Computed values

MgZnO2 (I41/amd) | PBEsol+D3 | unit-cell volume 150.6 Å³ | number of formula units Z 4